Crystal  Symmetry  Case  Theory  Remark  Result
Ca2MgAs2  Cmc21  C on As's site, site 4a at 0 0.18 0.75, in the growth that favours it most  r2SCAN+rVV10 with HSE06 band edges  further charges may be stable  defect formation energy ΔHD,q (q = 0, EF = EV) 2.14 eV; defect formation energy ΔHD,q (q = -1, EF = EV) 2.67 eV
LiTiF5  C2/c  interstitial Li, in the growth that favours it most  r2SCAN with HSE06 band edges  further charges may be stable; Its formation energy is below zero at every Fermi level, so either the crystal takes up this defect in bulk, or a competing phase that would limit it isn't listed  defect formation energy ΔHD,q (q = +1, EF = EV) -4.63 eV; defect formation energy ΔHD,q (q = 0, EF = EV) -0.21 eV
majindeite (Mg2Mo3O8)  -  Cr replacing Mg (CrMg), Wyckoff 2b, x = 1/3, y = 2/3, z = 0, at the chemical potential limit most favourable to the defect  r2SCAN with HSE06 band edges  further charges may be stable  defect formation energy ΔHD,q (q = +2, EF = EV) -0.31 eV; defect formation energy ΔHD,q (q = +1, EF = EV) 0.45 eV; defect formation energy ΔHD,q (q = 0, EF = EV) 1.72 eV; defect formation energy ΔHD,q (q = -1, EF = EV) 3.72 eV
spinel MgSc2Se4  Fd-3m  Co on Mg's site, in the growth that favours it most  r2SCAN with HSE06 band edges  -  defect formation energy ΔHD,q (q = +3, EF = EV) 1.18 eV; defect formation energy ΔHD,q (q = +2, EF = EV) 0.68 eV; defect formation energy ΔHD,q (q = +1, EF = EV) 0.38 eV; defect formation energy ΔHD,q (q = 0, EF = EV) 0.22 eV; defect formation energy ΔHD,q (q = -1, EF = EV) 2.00 eV